Calculated properties

| Crystal | Symmetry | Case | Functional | Remark | Result |
|---|---|---|---|---|---|
| monoclinic Ac$_2$CuTcO$_6$ | P2$_1$/c | - | DFT-r2SCAN | - | calculated direct band gap 0.68 eV |
| TaO(AsO4) | Pnma | - | DFT-r2SCAN | - | crystallographic density D$_x$ 5.05 g/cc; signed distance to the hull of all other phases (positive above) -50 meV atom⁻¹; atomization energy per atom 5.79 eV per atom |
| tetragonal Rb$_2$AgCuF$_6$ | P4/mmm | - | DFT-r2SCAN | - | V/N 15.2 Å^3/atom |
| orthorhombic Cs$_2$LiInSb$_2$ | Ibam | - | DFT-PBE | - | crystallographic density D$_x$ 4.57 g/cc; atomization energy per atom 2.30 eV per atom |
| tetragonal CaNiAs | I4$_1$md | - | DFT-r2SCAN | - | crystallographic density D$_x$ 5.06 g/cc; signed distance to the hull of all other phases (positive above) 6 meV atom⁻¹; atomization energy per atom 4.10 eV per atom; N(E$_F$) 0.47 per eV per atom |
| orthorhombic ordered AlSb$_{0.5}$As$_{0.5}$ | Pmm2 | 3 + 3 superlattice | DFT-PBE | doubtful | static dielectric constant 13.1 |
| orthorhombic La$_2$Al$_3$Ge$_4$ | Cmce | - | DFT-r2SCAN | - | crystallographic density D$_x$ 5.75 g/cc; signed distance to the hull of all other phases (positive above) 41 meV atom⁻¹; atomization energy per atom 4.34 eV per atom; N(E$_F$) 0.31 per eV per atom |
| cubic Ba$_2$YAsO$_6$ | Fm$\bar{3}$m | - | DFT-HSE06 | - | calculated band gap 5.37 eV |